{"formula": "K3Cu2PuCl9", "sg": "C2/m", "xc": "r2SCAN+rVV10", "abs(m_spin) on Cu (SOC) [μB]": 0.25, "abs(m_spin) on Pu (SOC) [μB]": 4.26, "total m_s (with SOC) [μB per formula unit]": 3.87}
{"formula": "tetragonal HfPdPtZn", "sg": "No. 119", "xc": "r²SCAN", "interband imaginary permittivity ε″ at 0.5 eV": 60, "interband imaginary permittivity ε″ at 0.75 eV": 43, "interband imaginary permittivity ε″ at 1 eV": 35, "interband imaginary permittivity ε″ at 1.25 eV": 32, "interband imaginary permittivity ε″ at 1.5 eV": 30, "interband imaginary permittivity ε″ at 2 eV": 21}
{"formula": "monoclinic Ba3P2Se8", "sg": "No. 14", "case": "arsenic-for-selenium substitution, 4e (0.12, 0.55, 0.15)", "xc": "r2SCAN+rVV10 with HSE06 band edges", "PL FWHM (300 K, electron capture, initial charge 0) [eV]": 0.36}
{"formula": "tetragonal Ta2NbFe3", "sg": "No. 123", "xc": "r²SCAN", "resistivity–mean free path product along the worst axis [×10⁻¹⁶ Ω m²]": 10.8, "degree of spin polarization of the current [%]": 49}
{"formula": "monoclinic C2H12FFeN6O8S2", "sg": "No. 15", "xc": "r2SCAN+rVV10", "shortest N–H distance [Å]": 1.01, "shortest C–N distance [Å]": 1.33, "shortest O–S distance [Å]": 1.45, "shortest Fe–F distance [Å]": 1.94}
{"formula": "monoclinic Ba6Y2Al4O15", "sg": "No. 13", "xc": "r²SCAN", "principal EFG component V_zz at the Y site [×10²¹ V/m²]": 6.71, "quadrupole asymmetry parameter for yttrium": 0.68}
{"formula": "tetragonal Ta4WSi3", "sg": "No. 140", "xc": "r²SCAN", "compression modulus [GPa]": 242}
{"formula": "tetragonal Ba3SrIn4", "sg": "No. 123", "xc": "r²SCAN", "remark": "metallic, and in good metals electrons carry most of the heat", "Pugh's ductility index (B/G)": 1.36, "compressional wave velocity [km s⁻¹]": 3.01, "transverse speed of sound [km s⁻¹]": 1.83, "mean sound velocity v_m [km s⁻¹]": 2.02, "T_D [K]": 179, "minimal lattice thermal conductivity (k_min) [W m-1 K-1]": 0.33}
{"formula": "NbN (10-10) (P-6m2) deposited on Hf3Si2 (100) (P4/mbm)", "xc": "r2SCAN+rVV10", "ideal work of separation (W_sep) [J/m^2]": 2.42, "shortest interatomic distance across the interface [Å]": 1.85, "contact potential difference Φ(NbN) − Φ(Hf3Si2) [eV]": 1.46}
{"formula": "monoclinic Y2NiGa", "sg": "No. 11", "xc": "r²SCAN", "interband imaginary permittivity ε″ at 0.5 eV": 56, "interband imaginary permittivity ε″ at 0.75 eV": 55, "interband imaginary permittivity ε″ at 1 eV": 41, "interband imaginary permittivity ε″ at 1.25 eV": 29, "interband imaginary permittivity ε″ at 1.5 eV": 20, "interband imaginary permittivity ε″ at 2 eV": 14}
{"formula": "orthorhombic TiW3CN3", "sg": "No. 38", "xc": "HSE06", "density of states within about 0.2 eV of the Fermi energy [states/eV per atom]": 0.227}
{"formula": "Zr2TeSeS2", "sg": "Pm", "case": "1 + 1 superlattice", "xc": "LDA", "remark": "doubtful: it includes the strain energy of another functional's geometry", "ΔH_f [eV per atom]": -1.37}
{"formula": "monoclinic Sc8PtAg2", "sg": "No. 12", "xc": "r²SCAN", "Sc 3d orbital occupancy per atom": 1.9, "occupied Sc 3d band centre relative to E_F [eV]": -1.38, "Pt 5d orbital occupancy per atom": 8.9, "occupied Pt 5d band centre relative to E_F [eV]": -4.13, "Ag 4d orbital occupancy per atom": 9.6, "occupied Ag 4d band centre relative to E_F [eV]": -5.55}
{"formula": "Cmc21 Bi2SiO5(100) on P31c Si3N4(10-10)", "xc": "r2SCAN+rVV10 with HSE06 band edges", "E_v(Bi2SiO5) - E_v(Si3N4) [eV]": -0.74}
{"formula": "monoclinic CuMoO4 (copper molybdate)", "sg": "No. 14", "xc": "r²SCAN", "valence-band separation E_v1 − E_v2 within the VBM spin channel [eV]": 0.00}
{"formula": "hexagonal Hf3Ti2Ge3", "sg": "No. 193", "xc": "r²SCAN", "minimum Ti–Ti interatomic distance [Å]": 2.67, "shortest Hf–Ge distance [Å]": 2.71}
{"formula": "tetragonal Zn8Sn", "sg": "No. 139", "xc": "r²SCAN", "atomic volume [A^3/atom]": 15.9}
{"formula": "monoclinic TlPaVO5", "sg": "No. 15", "xc": "r²SCAN", "atomic volume [A^3/atom]": 17.1}
{"formula": "monoclinic AlVO4 (aluminum vanadate)", "sg": "No. 12", "case": "T/K = 600", "xc": "r²SCAN", "upper cut-off frequency enclosing 50% of the integrated spectral thermal conductivity κ(ω) for 100 nm grains [cm⁻¹]": 132, "upper cut-off frequency enclosing 90% of the integrated spectral thermal conductivity κ(ω) for 100 nm grains [cm⁻¹]": 466}
{"formula": "hexagonal Sc2Zr3Sb3", "sg": "No. 193", "xc": "r²SCAN", "ΔH_f [eV per atom]": -0.81}
{"formula": "Cu7Au", "sg": "Fm-3m", "xc": "r²SCAN", "ΔH_f [eV per atom]": 0.00}
{"formula": "tetragonal YMgIn2", "sg": "No. 123", "xc": "r²SCAN", "principal EFG component V_zz at the In site [×10²¹ V/m²]": 12.0, "quadrupole asymmetry parameter for indium": 0.84, "absolute value of eQV_zz/h at the indium nucleus [MHz]": 224, "highest-frequency In NQR line [MHz]": 35.1}
{"formula": "rhombohedral Pb3Bi2Po2S4", "sg": "No. 166", "xc": "r2SCAN+rVV10", "D_calc [g/cc]": 8.18, "ΔE vs. competing phases [meV per atom]": 2, "cohesive energy per atom [eV per atom]": 3.36}
{"formula": "triclinic CuSnF6", "sg": "No. 2", "case": "(032) facet, outermost layer 3 F, subsurface CuSn", "xc": "r²SCAN", "energy of filled surface states above the top of the valence band [eV]": 0.13, "offset of the empty surface band minimum below the bulk CBM [eV]": 0.30, "tensile surface stress τ averaged over in-plane directions [N/m]": -0.1}